Simulation summary

Compound	Functional	Remark	Result
I41/a BaMoO4(101) on P63/m Si3N4(11-20)	r2SCAN+rVV10 with HSE06 band edges	-	valence band offset E_v(BaMoO4) − E_v(Si3N4) -2.81 eV; conduction band offset E_c(BaMoO4) − E_c(Si3N4) -3.08 eV
zircon-type CaCrO4(100) with a trigonal Ge2As2Te5(0001) overlayer	r2SCAN+rVV10 with HSE06 band edges	-	valence band offset E_v(Ge2As2Te5) − E_v(CaCrO4) 3.30 eV; conduction band offset E_c(Ge2As2Te5) − E_c(CaCrO4) 0.19 eV
orthorhombic SrCO3(101) with a tetragonal Ba2OTe(001) overlayer	r2SCAN+rVV10 with HSE06 band edges	-	valence band offset E_v(Ba2OTe) − E_v(SrCO3) 2.86 eV; conduction band offset E_c(Ba2OTe) − E_c(SrCO3) -1.12 eV
perovskite LaRhO3(110) with a wurtzite-derived Zn2PN3(100) overlayer	r2SCAN+rVV10 with HSE06 band edges	-	valence band offset E_v(Zn2PN3) − E_v(LaRhO3) -0.137 eV; conduction band offset E_c(Zn2PN3) − E_c(LaRhO3) 1.93 eV
F-43m ZnS(100) on I-42d ZnGeP2(100), fit 2	r2SCAN+rVV10	not checked against measurements	valence band offset E_v(ZnS) − E_v(ZnGeP2) -0.62 eV; conduction band offset E_c(ZnS) − E_c(ZnGeP2) 0.69 eV
trigonal ZrS2(0001) with a rhombohedral AlF3(0001) overlayer	r2SCAN+rVV10 with HSE06 band edges	-	valence band offset E_v(AlF3) − E_v(ZrS2) -7.54 eV; conduction band offset E_c(AlF3) − E_c(ZrS2) 1.54 eV
rhombohedral MgB9N(10-11) with a cubic SrF2(111) overlayer	r2SCAN+rVV10 with HSE06 band edges	-	valence band offset E_v(SrF2) − E_v(MgB9N) -5.13 eV; conduction band offset E_c(SrF2) − E_c(MgB9N) 1.59 eV
tetragonal Cu2ZnGeSe4(001) with a tetragonal SnO(001) overlayer	r2SCAN+rVV10 with HSE06 band edges	-	valence band offset E_v(SnO) − E_v(Cu2ZnGeSe4) 0.387 eV; conduction band offset E_c(SnO) − E_c(Cu2ZnGeSe4) -0.166 eV
trigonal HfS2(0001) with a GaSe(0001) [P63/mmc] overlayer	r2SCAN+rVV10 with HSE06 band edges	-	valence band offset E_v(GaSe) − E_v(HfS2) 1.42 eV; conduction band offset E_c(GaSe) − E_c(HfS2) 1.37 eV
P4/nmm AgLaOS(102) on Fm-3m MgSe(100)	r2SCAN+rVV10 with HSE06 band edges	-	valence band offset E_v(AgLaOS) − E_v(MgSe) 0.11 eV; conduction band offset E_c(AgLaOS) − E_c(MgSe) -0.03 eV
hexagonal BN(0001) with a trigonal BaMg2Sb2(0001) overlayer	r2SCAN+rVV10 with HSE06 band edges	-	valence band offset E_v(BaMg2Sb2) − E_v(BN) 2.90 eV; conduction band offset E_c(BaMg2Sb2) − E_c(BN) -1.45 eV
tetragonal Ga2AsP(112) [zincblende (110)] with a cubic ZnSe(110) overlayer, fit 2	HSE	not checked against measurements	valence band offset E_v(ZnSe) − E_v(Ga2AsP) -0.81 eV; conduction band offset E_c(ZnSe) − E_c(Ga2AsP) -0.23 eV
cubic RbF(100) with a cubic GaSb(100) overlayer	r2SCAN+rVV10 with HSE06 band edges	-	valence band offset E_v(GaSb) − E_v(RbF) 4.75 eV; conduction band offset E_c(GaSb) − E_c(RbF) -2.38 eV
cubic KCl(100) with an orthorhombic Ba5Sb4(001) overlayer	r2SCAN+rVV10 with HSE06 band edges	-	valence band offset E_v(Ba5Sb4) − E_v(KCl) 5.41 eV; conduction band offset E_c(Ba5Sb4) − E_c(KCl) -0.47 eV
tetragonal Ba4Sb2O(101) with a tetragonal Cu2ZnGeS4(103) overlayer, fit 2	r2SCAN+rVV10 with HSE06 band edges	-	valence band offset E_v(Cu2ZnGeS4) − E_v(Ba4Sb2O) -0.437 eV; conduction band offset E_c(Cu2ZnGeS4) − E_c(Ba4Sb2O) 0.269 eV
P-4m2 CdZnTe2(100) [zincblende (110)] on I-42d AgInTe2(110)	r2SCAN+rVV10 with dielectric-dependent hybrid r2SCAN band edges	not checked against measurements	valence band offset E_v(CdZnTe2) − E_v(AgInTe2) -0.27 eV; conduction band offset E_c(CdZnTe2) − E_c(AgInTe2) 0.62 eV